First-principles data

At the DFT-PBE level, Co5Ge2Si3 (#123) shows a cell volume of 115.1 Å³ and a number of formula units Z of 1.